Computed values

Calculations on orthorhombic MgP2Si (#33) (at 600 K) with DFT-r2SCAN yield a cutoff frequency for 50% of the phonon heat transport of 65 cm^-1 and a cutoff frequency for 90% of the phonon heat transport of 182 cm^-1.

With r2SCAN, for its lowest face, we obtain for cubic ScHfOs2 intermetallic (#225) a specific surface energy of 2.60 J/m^2 and a Φ of 4.35 eV.

With DFT-r2SCAN, we obtain for Ca2PdCu (P21/m) a bulk elastic modulus of 46 GPa.

With DFT-r2SCAN, we obtain for Y2Cu2P3 (C2/m) a stiffness coefficient c44 of 65.9 GPa, a stiffness coefficient c55 of 68.8 GPa, a stiffness coefficient c66 of 46.9 GPa, a stiffness coefficient c15 of -6.9 GPa, a stiffness coefficient c25 of 6.5 GPa and a stiffness coefficient c35 of -16.9 GPa.

With r2SCAN+rVV10, we obtain for ZnAl2Se4 (100) deposited on CsPbF3 (100) a work of interfacial separation of 0.15 J/m^2, a shortest nearest-neighbor distance across the interface of 3.03 Å and an interface dipole potential step ΔV of 0.21 eV.

Calculations on tetragonal Cl2FKV (#123) with DFT-HSE06 yield a theoretical smallest direct gap of 3.81 eV.

With DFT-r2SCAN, we obtain for orthorhombic MgPdTe (magnesium palladium telluride) (#62) an orbital-resolved DOS at EF for Pd 4d (eV⁻¹ per Pd atom) of 0.015, an orbital-resolved DOS at EF for Te 5s (eV⁻¹ per Te atom) of 0.004 and an orbital-resolved DOS at EF for Te 5p (eV⁻¹ per Te atom) of 0.034.

With r2SCAN+rVV10, we obtain for monoclinic C10H12BN3O2 (#7) an electric field gradient (EFG) Vzz at boron nuclei of -1.33 ×10²¹ V/m², an asymmetry parameter η of the B EFG tensor of 0.78, an unsigned quadrupole coupling constant (QCC) of B of 1.30 MHz and a maximum boron nuclear quadrupole resonance (NQR) frequency of 0.714 MHz.

Calculations on monoclinic GePbSnTe3 (#8) with r2SCAN+rVV10 yield a lattice thermal conductivity along the most conductive direction at 300 K (BTE, r2SCAN) of 1.10 W m⁻¹ K⁻¹.

With DFT-PBEsol, we obtain for Li2SnF6 (P321) (+1% biaxial strain in the (10-10) plane) an electron effective mass m* of 0.78 m0.

Calculations on a N-on-Ga antisite in triclinic As26Ga27N (#1) (site 1a at 0.26 0.52 0.93, in the growth that favours it most) with r2SCAN with HSE06 band edges (remark: further charges may be stable) yield a defect formation enthalpy with the Fermi energy at midgap of 5.42 eV.

Calculations on a largely disordered NiZr/a-HfO2 gate stack, with 4.5 interfacial O atoms per nm² with DFT-r2SCAN (remark: a learned potential made the glass; this method failed its lab check) yield an effective work function of the metal on the dielectric of 3.619 eV.

Calculations on hexagonal BaNi5 intermetallic (#191) with DFT-r2SCAN yield a magnetic moment at the Ba site of -0.06 μ_B.

Calculations on monoclinic CdO5Se2 (#15) with DFT-r2SCAN (remark: has imaginary modes) yield a most negative phonon frequency of -33 cm^-1, an ω_max of 912 cm^-1 and a frequency of the highest longitudinal optical (LO) mode at the Γ point of 912 cm^-1.

With DFT-r2SCAN, we obtain for cubic AsPr4S3 (#221) a mass density of 5.99 g cm⁻³, an energy relative to competing phases of 2 meV atom⁻¹ and an electronic density of states at the Fermi level N(EF) of 0.40 per eV per atom.

Calculations on tetragonal CdIn2SnAs4 (cadmium indium tin arsenide) (#121) with r2SCAN + SOC (remark: The undoped crystal's own electrons and holes change the coefficient by 10 μV/K or more up to 10¹⁹ per cm³ at 300 K, up to 10¹⁹ at 600 K and up to 10²⁰ at 900 K, and the second set's often at heavier doping and lower temperature too. Those values, of which some even have their sign reversed, hang on the gap, and on giving electrons and holes the same relaxation time. r2SCAN usually makes a gap too narrow. HSE06 gives these bands a gap of 0.30 eV) yield an intrinsic conductivity normalised by the relaxation time τ at 300 K of 0.32 ×10¹⁸ per Ω m s, an intrinsic conductivity normalised by the relaxation time τ at 600 K of 0.92 ×10¹⁸ per Ω m s and an intrinsic conductivity normalised by the relaxation time τ at 900 K of 1.8 ×10¹⁸ per Ω m s.

With DFT-r2SCAN, we obtain for tetragonal GeLi2MoN4 (#82) a me* in the ab plane of 0.73 m0 and an effective mass of electrons along the crystallographic c axis of 0.54 m0.

With r2SCAN+rVV10 and r2SCAN, we obtain for monoclinic P5Sb (#8) a wavenumber of the most intense Raman band of 275 cm^-1, a % of total integrated Raman intensity in the dominant peak of 45, a scattering efficiency of the strongest Raman-active phonon of 120000 ×10⁻⁹ per cm per sr, a summed Raman efficiency ΣS_i (all peaks) of 260000 ×10⁻⁹ per cm per sr and a ⟨ε∞⟩ of 12.06.

Calculations on the H self-interstitial in cubic Na2PtH6 (sodium platinum hydride) (#225) with r2SCAN with HSE06 band edges yield an unpaired-electron count n_unp at a net charge of +1 of 0.00, an unpaired-electron count n_unp at a net charge of 0 of 1 and an unpaired-electron count n_unp at a net charge of -1 of 0.00.

With DFT-r2SCAN, we obtain for orthorhombic Pd2As (palladium arsenide) (#38) an average Bader volume of Pd of 16.2 Å3 and an average Bader volume of As of 15.3 Å3.

With the study of adsorption in HSE06+D4 (starting from r2SCAN+rVV10's structures), we obtain for a (100)-oriented surface of tetragonal ZnTe2 (zinc telluride) (#113) (slab: large) an energy of adsorption of CO from the D4-corrected HSE06 hybrid functional of -0.51 eV.

With DFT-r2SCAN, we obtain for trigonal CGeTiV (#164) an unsigned quadrupole coupling constant (QCC) of V of 0.752 MHz, a maximum vanadium nuclear quadrupole resonance (NQR) frequency of 0.161 MHz, an electric field gradient (EFG) Vzz at germanium nuclei of -19.4 ×10²¹ V/m², an asymmetry parameter η of the Ge EFG tensor of 0.00, an unsigned quadrupole coupling constant (QCC) of Ge of 91.9 MHz and a maximum germanium nuclear quadrupole resonance (NQR) frequency of 15.3 MHz.

Calculations on tetragonal AsCaMg2N (#123) with PET-OMat-S+D3(BJ) (machine-learned potential) yield a polycrystalline shear modulus in the Voigt-Reuss-Hill approximation of 63.50 GPa, a Young's modulus E in the Hill approximation of 150.7 GPa, a single-crystal elastic constant C11 of 162.1 GPa, a single-crystal elastic constant C12 of 62.08 GPa, a single-crystal elastic constant C13 of 27.17 GPa and a single-crystal elastic constant C33 of 166.8 GPa.

Calculations on monoclinic Ba2PdP2 (barium palladium phosphide) (#12) with r2SCAN+rVV10 yield an E_form of -1.11 eV atom⁻¹.